With r2SCAN+rVV10, we obtain for amorphous Ti67W24Si9 oxide (remark: a learned potential made the glass) a specific heat capacity in the harmonic approximation at 500 K of 0.609 J/(g K) and a specific heat capacity in the harmonic approximation at 600 K of 0.634 J/(g K). Calculations on amorphous Sn39Al31Ga30 oxide with r2SCAN+rVV10 (remark: a learned potential made the glass) yield a specific heat capacity in the harmonic approximation at 100 K of 0.174 J/(g K), a specific heat capacity in the harmonic approximation at 150 K of 0.274 J/(g K), a specific heat capacity in the harmonic approximation at 200 K of 0.356 J/(g K), a specific heat capacity in the harmonic approximation at 250 K of 0.420 J/(g K), a specific heat capacity in the harmonic approximation at 300 K of 0.468 J/(g K) and a specific heat capacity in the harmonic approximation at 400 K of 0.532 J/(g K). With r2SCAN+rVV10, we obtain for amorphous P2O5/Y2O3-doped SiO2 (15.3 mol% P2O5 and 7.4 mol% Y2O3) (remark: a learned potential made the glass) a specific heat capacity in the harmonic approximation at 500 K of 0.870 J/(g K) and a specific heat capacity in the harmonic approximation at 600 K of 0.925 J/(g K). With r2SCAN+rVV10, we obtain for amorphous Se33Te25Ga24Sb18 (remark: a learned potential made the glass) a specific heat capacity in the harmonic approximation at 500 K of 0.254 J/(g K) and a specific heat capacity in the harmonic approximation at 600 K of 0.256 J/(g K).